RuSi16Zr15 (space group C2, #5), isolated Ru impurity by r2SCAN meta-GGA (remark: with the Ru on Si) => dopant heat of solution ΔH_sol 0.25 eV, enthalpy of solution of the dopant at saturation 1.25 eV, volume change per dopant atom 6.2 Å3, vacancy–solute binding energy Eb -0.28 eV